A C dopant on an As site (C_As) in rhombohedral ZnGa₄As₄S (R3m) (site 3a at 0 0 0.75) was studied in DD-RSH-CAM, where its ε(-/0) − E_v equals 0.04 eV and its E_c − ε(-/0) equals 1.58 eV. A N dopant on an O site (N_O) in monoclinic Ca₅ZnO₆ (C2/m) (site 8j at 0.24 0.34 0.75) was studied in hybrid DFT (HSE06) (remark: further charges may be stable), where its ε(0/3+) − E_v equals 1.64 eV, its E_c − ε(0/3+) equals 3.51 eV, its ε(-/0) − E_v equals 2.19 eV and its E_c − ε(-/0) equals 2.95 eV. A Cr dopant on a Mg site (Cr_Mg) in trigonal BaMg₅Bi₄ (P-3m1) (site 2d at 1/3 2/3 0.2) was studied in hybrid DFT (HSE06), where its ε(-/0) − E_v equals 0.19 eV and its E_c − ε(-/0) equals 0.40 eV. Within r²SCAN with HSE06 band edges, a Li dopant on a Ca site (Li_Ca) in rhombohedral Ca₄NiO₆ (R-3c) (site 6a at 0 0 0.25) is found to have an ε(0/+) − E_v of 0.72 eV, an E_c − ε(0/+) of 2.32 eV, an ε(-/0) − E_v of 0.77 eV and an E_c − ε(-/0) of 2.27 eV. A Cl dopant on a S site (Cl_S) in orthorhombic Th₂S₅ (Pbcn) (site 4c at 0 0.75 0.25) was studied in hybrid DFT (HSE06) (remark: further charges may be stable), where its ε(3-/+) − E_v equals 2.31 eV and its E_c − ε(3-/+) equals 0.43 eV. Within r²SCAN with HSE06 band edges, antisite Al on the B sublattice (Al_B) in hexagonal Al₃BC₃ (P6₃cm) (site 4b at 1/3 2/3 0.26) (remark: further charges may be stable) is found to have an ε(2-/0) − E_v of 2.11 eV and an E_c − ε(2-/0) of 0.46 eV. Within r²SCAN with HSE06 band edges, an O monovacancy (V_O) in rhombohedral MgZnO₂ (R-3m) (remark: further charges may be stable) is found to have an ε(+/2+) − E_v of 2.67 eV, an E_c − ε(+/2+) of 1.79 eV, an ε(0/+) − E_v of 2.91 eV and an E_c − ε(0/+) of 1.56 eV. Interstitial H (Hᵢ) in perovskite YGaO₃ (Pnma) was studied in DD-RSH-CAM, where its ε(-/+) − E_v equals 5.71 eV and its E_c − ε(-/+) equals 1.30 eV. Within hybrid DFT (HSE06), a native Ta interstitial (Taᵢ) in M'-YTaO₄ (P2/c) is found to have an ε(4+/5+) − E_v of 2.63 eV, an E_c − ε(4+/5+) of 3.05 eV, an ε(3+/4+) − E_v of 3.04 eV, an E_c − ε(3+/4+) of 2.63 eV, an ε(2+/3+) − E_v of 3.22 eV and an E_c − ε(2+/3+) of 2.45 eV. Interstitial H (Hᵢ) in monoclinic SrB₂S₄ (P2₁/c) was studied in hybrid DFT (HSE06), where its ε(-/+) − E_v equals 1.45 eV and its E_c − ε(-/+) equals 2.37 eV. A Cl dopant on a S site (Cl_S) in olivine-type Ca₂SiS₄ (site 8d at 0.17 0.54 0.27) was studied in hybrid DFT (HSE06), where its ε(0/+) − E_v equals 2.81 eV, its E_c − ε(0/+) equals 1.44 eV, its ε(-/0) − E_v equals 3.06 eV and its E_c − ε(-/0) equals 1.19 eV. Within hybrid DFT (HSE06), a native O interstitial (Oᵢ) in monoclinic YOF (P2₁/c) (remark: further charges may be stable) is found to have an ε(0/2+) − E_v of 0.74 eV, an E_c − ε(0/2+) of 5.92 eV, an ε(2-/0) − E_v of 2.42 eV and an E_c − ε(2-/0) of 4.24 eV.